crystal	space group	functional	unit cell volume (Z = 2) [Å³]
Ag2 Hg1 S1 Sn1 Te3	Cm, monoclinic	r2SCAN meta-GGA	501.4